First-principles data

Crystal, Space group, Theory, Elastic constant (C24) [GPa], Elastic constant (C25) [GPa], Elastic constant (C26) [GPa], Elastic constant (C34) [GPa], Elastic constant (C35) [GPa], Elastic constant (C36) [GPa]
CaB3O3(OH)5·H2O, P-1, r2SCAN+rVV10, -6.8, -8.3, 13.1, 0.8, -5.4, 3.8